## Ag2InGaTe4 (I-4, no. 82)
r²SCAN+rVV10 results
highest phonon frequency: 208 cm-1
highest longitudinal phonon frequency at gamma: 208 cm-1
mean phonon frequency: 110 cm-1
Debye temperature of the mean phonon frequency: 210 K
widest phonon gap: 21 cm-1
zero point energy: 20.4 meV/atom

## platinum tetrafluoride (PtF4) (P2/c, no. 13)
r²SCAN+rVV10 results
highest phonon frequency: 689 cm-1
highest longitudinal phonon frequency at gamma: 689 cm-1
mean phonon frequency: 321 cm-1
Debye temperature of the mean phonon frequency: 617 K
widest phonon gap: 132 cm-1
zero point energy: 59.8 meV/atom

## rubidium tetrafluoroborate (RbBF4) (Pnma, no. 62)
r2SCAN results
highest phonon frequency: 1170 cm-1
highest longitudinal phonon frequency at gamma: 1170 cm-1
mean phonon frequency: 390 cm-1
Debye temperature of the mean phonon frequency: 747 K
widest phonon gap: 249 cm-1
zero point energy: 72.4 meV/atom

## Ca3Pd4Ge4 (Immm, no. 71)
r2SCAN results
highest phonon frequency: 260 cm-1
mean phonon frequency: 141 cm-1
Debye temperature of the mean phonon frequency: 270 K
widest phonon gap: 9 cm-1
zero point energy: 26.2 meV/atom
isochoric specific heat at 298 K: 0.314 J/(g K)

## Na2Co(SeO4)2·2H2O (P-1, no. 2)
r²SCAN+U results
highest phonon frequency: 3478 cm-1
highest longitudinal phonon frequency at gamma: 3478 cm-1
mean phonon frequency: 652 cm-1
Debye temperature of the mean phonon frequency: 1250 K
widest phonon gap: 1544 cm-1
zero point energy: 121.2 meV/atom

## Ba3HfZr2O9 (P-3m1, no. 164)
r2SCAN results
highest phonon frequency: 805 cm-1
mean phonon frequency: 280 cm-1
Debye temperature of the mean phonon frequency: 537 K
widest phonon gap: 131 cm-1
zero point energy: 52.0 meV/atom
isochoric specific heat at 298 K: 0.341 J/(g K)

## ErMoO4Cl (C2/m, no. 12)
r2SCAN results
highest phonon frequency: 1006 cm-1
highest longitudinal phonon frequency at gamma: 1005 cm-1
mean phonon frequency: 334 cm-1
Debye temperature of the mean phonon frequency: 641 K
widest phonon gap: 341 cm-1
zero point energy: 62.1 meV/atom

## Ga5P3Te3 (Pmm2, no. 25)
r²SCAN+rVV10 results
remark: may be too low, without LO-TO splitting
highest phonon frequency: 378 cm-1

## BiMnSe2Br (Pnma, no. 62)
r²SCAN+rVV10 results
highest phonon frequency: 228 cm-1
highest longitudinal phonon frequency at gamma: 228 cm-1
mean phonon frequency: 116 cm-1
Debye temperature of the mean phonon frequency: 222 K
widest phonon gap: 0 cm-1
zero point energy: 21.5 meV/atom

## Cd3BeS4 (P-43m, no. 215)
r2SCAN results
highest phonon frequency: 494 cm-1
highest longitudinal phonon frequency at gamma: 492 cm-1
mean phonon frequency: 219 cm-1
Debye temperature of the mean phonon frequency: 421 K
widest phonon gap: 118 cm-1
zero point energy: 40.8 meV/atom

## PrIn2Cl5 (Pnma)
r²SCAN+rVV10 results
highest phonon frequency: 252 cm-1
highest longitudinal phonon frequency at gamma: 252 cm-1
mean phonon frequency: 116 cm-1
Debye temperature of the mean phonon frequency: 222 K
widest phonon gap: 0 cm-1
zero point energy: 21.5 meV/atom

## Mn3SnGe2 (P6/mmm)
r2SCAN results
highest phonon frequency: 320 cm-1

## Sc3Hf5N8 (R-3m, no. 166)
r2SCAN results
highest phonon frequency: 566 cm-1
mean phonon frequency: 346 cm-1
Debye temperature of the mean phonon frequency: 664 K
widest phonon gap: 140 cm-1
zero point energy: 64.3 meV/atom
isochoric specific heat at 298 K: 0.272 J/(g K)

## Li3UO4 (I4/mmm, no. 139)
r²SCAN+U results
highest phonon frequency: 770 cm-1
highest longitudinal phonon frequency at gamma: 770 cm-1
mean phonon frequency: 315 cm-1
Debye temperature of the mean phonon frequency: 605 K
widest phonon gap: 50 cm-1
zero point energy: 58.6 meV/atom

## BaVOF5 (Pbcm)
r2SCAN results
highest phonon frequency: 1086 cm-1
highest longitudinal phonon frequency at gamma: 1086 cm-1

## sodium bromate (NaBrO3) (P213, no. 198)
r2SCAN results
highest phonon frequency: 844 cm-1
highest longitudinal phonon frequency at gamma: 844 cm-1
mean phonon frequency: 323 cm-1
Debye temperature of the mean phonon frequency: 620 K
widest phonon gap: 317 cm-1
zero point energy: 60.1 meV/atom
expt.: Debye temperature = 300 K (300 K, from elastic constants, Hill average from single-crystal elastic constants, ultrasonic pulse)

## ilmenite-type NiMnO3
r²SCAN+U results
highest phonon frequency: 711 cm-1
highest longitudinal phonon frequency at gamma: 687 cm-1
mean phonon frequency: 412 cm-1
Debye temperature of the mean phonon frequency: 791 K
widest phonon gap: 28 cm-1
zero point energy: 76.7 meV/atom

## herderite (CaBe(PO4)F)
r2SCAN results
highest phonon frequency: 1191 cm-1
highest longitudinal phonon frequency at gamma: 1190 cm-1
mean phonon frequency: 503 cm-1
Debye temperature of the mean phonon frequency: 965 K
widest phonon gap: 96 cm-1
zero point energy: 93.6 meV/atom

## Sc2CF2 (R-3m, no. 166)
r²SCAN+rVV10 results
highest phonon frequency: 721 cm-1
highest longitudinal phonon frequency at gamma: 720 cm-1
mean phonon frequency: 331 cm-1
Debye temperature of the mean phonon frequency: 635 K
widest phonon gap: 0 cm-1
zero point energy: 61.5 meV/atom

## C8H4N2O2 (P21/c, no. 14)
r²SCAN+rVV10 results
highest phonon frequency: 3222 cm-1
highest longitudinal phonon frequency at gamma: 3222 cm-1
mean phonon frequency: 1022 cm-1
Debye temperature of the mean phonon frequency: 1961 K
widest phonon gap: 1537 cm-1
zero point energy: 190.1 meV/atom

## Cs3Fe2F9 (P63/mmc, no. 194)
r²SCAN+U results
highest phonon frequency: 578 cm-1
highest longitudinal phonon frequency at gamma: 578 cm-1
mean phonon frequency: 222 cm-1
Debye temperature of the mean phonon frequency: 425 K
widest phonon gap: 65 cm-1
zero point energy: 41.2 meV/atom

## YCuSi (P63/mmc, no. 194)
r2SCAN results
highest phonon frequency: 361 cm-1
mean phonon frequency: 187 cm-1
Debye temperature of the mean phonon frequency: 359 K
widest phonon gap: 73 cm-1
zero point energy: 34.8 meV/atom
isochoric specific heat at 298 K: 0.383 J/(g K)

## pentatitanium trisilicide (Ti5Si3) (P63/mcm, no. 193)
r2SCAN results
highest phonon frequency: 451 cm-1
mean phonon frequency: 269 cm-1
Debye temperature of the mean phonon frequency: 515 K
widest phonon gap: 0 cm-1
zero point energy: 49.9 meV/atom
isochoric specific heat at 298 K: 0.532 J/(g K)
expt.: Debye temperature = 506 K

## CsYbS2 (P63/mmc, no. 194)
r²SCAN+rVV10 results
remark: may be too low, without LO-TO splitting
highest phonon frequency: 270 cm-1

## VPd2 (Immm, no. 71)
r2SCAN results
highest phonon frequency: 253 cm-1
mean phonon frequency: 165 cm-1
Debye temperature of the mean phonon frequency: 317 K
widest phonon gap: 0 cm-1
zero point energy: 30.7 meV/atom
isochoric specific heat at 298 K: 0.268 J/(g K)

## AuPO4 (C2/c)
r2SCAN results
highest phonon frequency: 1122 cm-1
highest longitudinal phonon frequency at gamma: 1115 cm-1
mean phonon frequency: 484 cm-1
Debye temperature of the mean phonon frequency: 929 K
widest phonon gap: 251 cm-1
zero point energy: 90.0 meV/atom

## UCl3·6H2O (P2/c, no. 13)
r²SCAN+rVV10 results
highest phonon frequency: 3623 cm-1
highest longitudinal phonon frequency at gamma: 3623 cm-1
mean phonon frequency: 1017 cm-1
Debye temperature of the mean phonon frequency: 1950 K
widest phonon gap: 1728 cm-1
zero point energy: 189.1 meV/atom

## BiVO(PO4) (P-1, no. 2)
r²SCAN+U results
highest phonon frequency: 1111 cm-1
highest longitudinal phonon frequency at gamma: 1110 cm-1
mean phonon frequency: 426 cm-1
Debye temperature of the mean phonon frequency: 818 K
widest phonon gap: 323 cm-1
zero point energy: 79.3 meV/atom

## Cu2ZnSiSe4 (Pmn21)
r2SCAN results
highest phonon frequency: 429 cm-1
highest longitudinal phonon frequency at gamma: 426 cm-1
mean phonon frequency: 173 cm-1
Debye temperature of the mean phonon frequency: 332 K
widest phonon gap: 150 cm-1
zero point energy: 32.2 meV/atom

## Ba5Ta4O15 (P-3m1)
r2SCAN results
highest phonon frequency: 867 cm-1
highest longitudinal phonon frequency at gamma: 867 cm-1
mean phonon frequency: 310 cm-1
Debye temperature of the mean phonon frequency: 594 K
widest phonon gap: 33 cm-1
zero point energy: 57.6 meV/atom

## lead(II) selenide (PbSe) (Cm, no. 8)
r²SCAN+rVV10 results
highest phonon frequency: 174 cm-1
highest longitudinal phonon frequency at gamma: 172 cm-1
mean phonon frequency: 90 cm-1
Debye temperature of the mean phonon frequency: 173 K
widest phonon gap: 20 cm-1
zero point energy: 16.7 meV/atom
expt.: PbSe (phase not stated): zone-centre LO phonon = 16.5 meV (4.2 K, tunnel diode conductance); PbSe (rock-salt, Fm-3m): Debye temperature = 141 K

## AgSeF6 (Fm-3m, no. 225)
r2SCAN results
remark: may be too low, without LO-TO splitting
highest phonon frequency: 474 cm-1